compound  symmetry  method  magnetic moment [μB/formula unit]
tetragonal Fe4 Ni5 Pt4  I4/m, tetragonal  r2SCAN meta-GGA  17.91